BCu2GaS4 (C2)
functional: PET-OMAD-S (machine-learned potential)
cell volume: 255.0 Å³
number of atoms in the cell: 16

MnSe (Fm-3m)
functional: MACE-MPA-0 (machine-learned potential)
cell volume: 160.7 Å³
number of atoms in the cell: 8

CaZr(AsO4)2 (I-4m2)
functional: DFT-r2SCAN
cell volume (24 atoms): 296.9 Å³

InO6Sr2V (P4/mmm)
functional: DFT-PBEsol
cell volume (Z = 1): 127.3 Å³

GeLaS (P4/nmm)
functional: HISS
cell volume (6 atoms): 144.6 Å³
volume per atom: 24.10 Å³

Ag2GeLi (Fm-3m)
functional: DFT-r2SCAN
cell volume (Z = 4): 258.7 Å³
volume per atom: 16.17 Å³

MgSb2 (Pna21)
functional: DFT-r2SCAN
cell volume (Z = 4): 433.2 Å³

Co2MoNb (Cmmm)
functional: DFT-PBEsol
cell volume (Z = 2): 103.7 Å³